Within GGA-PBEsol, Heusler AlRu2Ti is found to have an electron-phonon resistivity at 300 K of 22.0 μΩ cm. Within r²SCAN, ScLiSi in P-62m is found to have an electron-phonon resistivity at 300 K of 44.9 μΩ cm. Measurements on unstrained TaB2 (AlB2 type, P6/mmm) find a resistivity of 33 μΩ cm. Within GGA-PBEsol, AlB2-type tantalum diboride in P6/mmm (uniaxially strained by -3.6% along [11-20]) is found to have an electron-phonon resistivity at 300 K of 9.6 μΩ cm. Within r²SCAN, Al2Ba3Si2 in Immm is found to have an electron-phonon resistivity at 300 K of 88.2 μΩ cm. Within r²SCAN, Mg2Y Laves phase is found to have an electron-phonon resistivity at 300 K of 39.9 μΩ cm. Experimentally, HfC (Fm-3m) has a resistivity of 45 μΩ cm (rock salt). rock-salt hafnium carbide in Fm-3m was studied in r²SCAN, where its electron-phonon resistivity at 300 K equals 13.1 μΩ cm. CoYbSi3 in I4mm was studied in r²SCAN, where its electron-phonon resistivity at 300 K equals 17.7 μΩ cm. Mo2CoNi in Pmmm was studied in GGA-PBEsol, where its electron-phonon resistivity at 300 K equals 11.7 μΩ cm. Within GGA-PBEsol, CaCu5-type LaCu5 in P6/mmm is found to have an electron-phonon resistivity at 300 K of 22.5 μΩ cm. Ta2WCN2 in Amm2 was studied in r²SCAN, where its electron-phonon resistivity at 300 K equals 14.6 μΩ cm. Within GGA-PBEsol, Nb2CGa in P63/mmc (in the unit cell of Nb2CP) is found to have an electron-phonon resistivity at 300 K of 18.3 μΩ cm. Within GGA-PBEsol, MoTaCO in P3m1 (in the unit cell of TaMoCN) is found to have an electron-phonon resistivity at 300 K of 66.0 μΩ cm. NiHf2 in I4/mcm was studied in GGA-PBEsol, where its electron-phonon resistivity at 300 K equals 114.3 μΩ cm. Cu2Li in I4/mmm was studied in GGA-PBEsol, where its electron-phonon resistivity at 300 K equals 3.9 μΩ cm. Within GGA-PBEsol, yttrium phosphide in Fm-3m is found to have an electron-phonon resistivity at 300 K of 18.7 μΩ cm. Na2Pt in P6/mmm was studied in GGA-PBEsol, where its electron-phonon resistivity at 300 K equals 8.5 μΩ cm.